Simulation summary

* PtHgCuO4 [Imma, no. 74]: HSE06 sizes of the largest moments within atomic spheres (Cu) 0.73 μB, sizes of the largest moments within atomic spheres (O) 0.12 μB
* Ga31InO48 (01-2) surface [P1, no. 1]: r2SCAN surface energy 1.36 J/m2
* Pd20Sr3P6 [Fm-3m, no. 225]: r2SCAN nearest neighbours (Pd–P) 2.40 Å, nearest neighbours (Sr–Pd) 2.94 Å
* CuNa2CsO2 [Pnnm, no. 58]: r2SCAN hole mass (along b) 10 m_e, hole mass (along a) 12 m_e, hole mass (along c) 16 m_e
* Nb2V2S5Se3 [Pm, no. 6], NM calculation: rev-vdW-DF2 volume 19.0 Å³/atom
* Nd7CO10 [P-1, no. 2]: r2SCAN shear modulus 45 GPa, Young's modulus 122 GPa
* BaCa2Ag4 [Immm]: r2SCAN plasma frequency 3.83 eV, rms Fermi velocity 6.10 ×10⁵ m/s, resistivity times mean free path 21.9 ×10⁻¹⁶ Ω m², lowest plasma frequency 3.45 eV, highest plasma frequency 4.23 eV, resistivity times mean free path along best axis 18.8 ×10⁻¹⁶ Ω m²
* NiRh0.25Mn0.75F6 [R-3, no. 148], random solid solution: r2SCAN+U mean sizes of spin moments in atomic spheres (Ni) 1.74 μB, mean sizes of spin moments in atomic spheres (Mn) 2.56 μB, mean sizes of spin moments in atomic spheres (Rh) 0.59 μB
* InScSb2Te6 [Imm2, no. 44]: SevenNet-l3i5 (machine-learned potential) lowest optical phonon at the zone centre (negative if imaginary) -50.92 cm⁻¹
* Ir4MnLa2Si3 [P-4m2, no. 115]: r2SCAN electrons per atom (filled shells, La 5d) 2.2, band centre from the Fermi level (filled shells, La 5d) -3.05 eV, electrons per atom (filled shells, La 4f) 0.2, band centre from the Fermi level (filled shells, La 4f) -2.26 eV, electrons per atom (filled shells, Mn 3d) 5.6, band centre from the Fermi level (filled shells, Mn 3d) -2.95 eV
* δ-strontium metasilicate, point defect N_{i}: r2SCAN (remark: with the framework broken) binding energy of one added N atom -4.14 eV
* Ga4In2Sr3 [C2/m, no. 12]: r2SCAN resistivity times mean free path along worst axis 38.6 ×10⁻¹⁶ Ω m²
* CrBaPO6 [P312, no. 149]: SCAN mean electron mass 2.34 m_e
* Cr3GeC [Cmcm, no. 63]: r2SCAN+SOC magnetic anisotropy constant 1.08 MJ/m³, magnetic anisotropy energy 0.13 meV per magnetic atom
* CaRbCsI4 [I4mm, no. 107]: PET-MAD-S 1.6 (machine-learned potential) volume 50.6 Å³/atom
* ZnLa2P [Cmcm, no. 63]: r2SCAN+rVV10 elastic constant (C44) 29.2 GPa, elastic constant (C55) 43.9 GPa, elastic constant (C66) 20.0 GPa
* AlGa4P2As3 [Imm2, no. 44]: vdW-DF3-opt1 calculated band gap 0.96 eV
* C4H5AgN2 [P2_1/c, no. 14]: r2SCAN+rVV10 with HSE06 band edges n type limit below conduction band 1.61 eV
* PtAgSb6 [C2/m]: r2SCAN+rVV10 energy of formation -0.08 eV/atom
* Sr7Ge2S6 [Fmm2, no. 42]: r2SCAN energy of formation -1.92 eV/atom
* Al3Ag4 [Immm, no. 71]: v2-sregTM density of states within about 0.2 eV of the Fermi level 0.289 states/eV per atom
* Ga2Ir2CoMnV2 [P-4m2, no. 115]: r2SCAN electrons per atom (filled shells, V 3d) 3.9, band centre from the Fermi level (filled shells, V 3d) -2.59 eV, electrons per atom (filled shells, Mn 3d) 5.7, band centre from the Fermi level (filled shells, Mn 3d) -2.71 eV, electrons per atom (filled shells, Co 3d) 7.8, band centre from the Fermi level (filled shells, Co 3d) -2.50 eV
* AsS2 [P2_1, no. 4]: r2SCAN (remark: signs depend on the cell's orientation) second-harmonic coefficient (d22) 35.8 pm/V, second-harmonic coefficient (d16) 1.52 pm/V, second-harmonic coefficient (d14) 1.38 pm/V, second-harmonic coefficient (d23) -0.08 pm/V
* LaHfSbO6 [P-31c]: r2SCAN rms displacement along one axis at 298 K (La) 0.082 Å, rms displacement along one axis at 298 K (Hf) 0.072 Å, rms displacement along one axis at 298 K (Sb) 0.064 Å, rms displacement along one axis at 298 K (O) 0.088 Å